Computed values

1. B2 RuAl in Pm-3m: r2SCAN meta-GGA line resistivity at 8 nm linewidth and 300 K (square cross-section, r2SCAN with any spin-orbit coupling correction) 11.6 μΩ·cm, Drude relaxation time at 300 K (r2SCAN, with any spin-orbit correction) 11.2 fs, phonon-limited electrical resistivity at 77 K from the Ziman formula 0.91 μΩ·cm, Drude plasma frequency from r2SCAN, SOC-corrected where applicable 8.02 eV, temperature coefficient of the phonon-limited resistivity at 300 K (r2SCAN, with any spin-orbit correction) 0.373 % per K, resistivity along the most resistive direction divided by that along the least resistive (r²SCAN, any spin-orbit correction included) 1.00
2. Ru2InP in Pmmn, spin-orbit: if heavy: r2SCAN meta-GGA line resistivity at 8 nm linewidth and 300 K (square cross-section, r2SCAN with any spin-orbit coupling correction) 26.3 μΩ·cm